cubic ReOsO<sub>6</sub> (Fm-3m, No. 225)
functional: r2SCAN
mass density: 7.51 g/cm3
E<sub>hull</sub> (compound itself excluded from the hull): 7 meV/atom
atomization energy per atom: 5.51 eV/atom
density of states at the Fermi level: 0.20 per eV per atom

rhombohedral PtSe<sub>2</sub> (R-3m, No. 166)
functional: r2SCAN+D4
mass density: 8.56 g/cm3
E<sub>hull</sub> (compound itself excluded from the hull): 7 meV/atom
experiment: PtSe2 (P-3m1): density = 9.53 g/cm³

PrRh2Hg2Tl5 (Amm2)
functional: r2SCAN+rVV10
volume: 22.8 A^3/atom

monoclinic H<sub>2</sub>InCrO<sub>4</sub> (Pm, No. 6), neutral antisite chromium on the indium sublattice (Cr<sub>In</sub>), 32-atom host supercell
functional: PBE
average outward displacement of the defect's nearest neighbors: -0.125 Å
maximum host-atom displacement: 0.157 Å

rock-salt BaTe (Fm-3m)
functional: GW (G0W0@PBE)
computed bandgap: 2.52 eV

cubic Rb<sub>6</sub>OI<sub>2</sub> (Fm-3m, No. 225)
functional: r2SCAN+rVV10
mass density: 3.18 g/cm3
atomization energy per atom: 2.26 eV/atom

tetragonal Al<sub>3</sub>Cu (P4/mmm, No. 123)
functional: PET-OMAD-S (machine-learned potential)
shear modulus (VRH average): 38.72 GPa
E<sub>Hill</sub>: 101.7 GPa
C11: 144.9 GPa
C12: 67.98 GPa
C13: 61.13 GPa
C33: 146.4 GPa

trigonal ZnAg<sub>2</sub>TeI<sub>2</sub> (P3m1, No. 156)
functional: r2SCAN
mass density: 5.60 g/cm3
E<sub>hull</sub> (compound itself excluded from the hull): 29 meV/atom
atomization energy per atom: 2.38 eV/atom